Calculated properties

| Crystal | Space group | Case | Method | Result |
|---|---|---|---|---|
| Ti6GeTe2 | P-62m | - | r2SCAN meta-GGA | plasma frequency 1.56 eV; rms Fermi velocity 1.51 ×10⁵ m/s; resistivity times mean free path 34.8 ×10⁻¹⁶ Ω m²; lowest plasma frequency 1.36 eV; highest plasma frequency 1.90 eV; resistivity times mean free path along best axis 24.6 ×10⁻¹⁶ Ω m² |
| La2YGaN | P4/mmm | - | r2SCAN meta-GGA | states at the Fermi level per eV per atom of its element (La 5d) 0.58; states at the Fermi level per eV per atom of its element (La 4f) 0.055; states at the Fermi level per eV per atom of its element (Y 4d) 0.63; states at the Fermi level per eV per atom of its element (Ga 4s) 0.003; states at the Fermi level per eV per atom of its element (Ga 4p) 0.075; states at the Fermi level per eV per atom of its element (N 2p) 0.035 |
| CsNaLiAs | P21/m | - | r2SCAN+rVV10 | electron mass (at 19° from [101]) 0.17 m_e; electron mass (at 15° from [10−1]) 0.23 m_e; electron mass (along b) 0.25 m_e |
| Ti5TaFe4 | P4/mmm | - | r2SCAN meta-GGA | electrons per atom (filled shells, Ti 3d) 2.9; band centre from the Fermi level (filled shells, Ti 3d) -2.29 eV; electrons per atom (filled shells, Ta 5d) 4.2; band centre from the Fermi level (filled shells, Ta 5d) -1.90 eV; electrons per atom (filled shells, Fe 3d) 7.0; band centre from the Fermi level (filled shells, Fe 3d) -2.06 eV |
| calcium orthostannate (Ca2SnO4) | Pbam | lithium at the calcium position | r2SCAN with HSE06 band edges | emission width at 300 K (electron capture at charge 0) 0.64 eV |
| Ga2SiS | I-42d | - | r2SCAN meta-GGA | highest zone-centre vibration of the computed cell 412.2 cm⁻¹ |
| BaAgSb | I41md | - | r2SCAN+rVV10 | nearest neighbours (Ag–Sb) 2.76 Å; nearest neighbours (Ba–Sb) 3.64 Å |
| reedmergnerite (NaSi3BO8) | - | - | r2SCAN meta-GGA | isotropic shear modulus 51.4 GPa; isotropic Young's modulus 126 GPa; isotropic Poisson's ratio 0.228; elastic constant C11 231 GPa; elastic constant C12 13.6 GPa; elastic constant C13 51.3 GPa |